| Crystal | Space group | Theory | Remark | Result |
|---|---|---|---|---|
| tetragonal O6RuSr2Zr | I4/m | DFT (LDA) | another spin order may be lower | total magnetic moment per formula unit 1.94 μB |
| double perovskite InO6OsSr2 | - | DFT-r2SCAN | - | total magnetic moment 0.00 μB per formula unit |
| trigonal Ac2CoSi | P-3m1 | r2SCAN+rVV10 | the magnetic order is undecided | net moment per formula unit 0.30 μB |
| Fe3Pb | Fm-3m | DFT-r2SCAN | another spin order may be lower | total spin moment 7.64 μB per formula unit |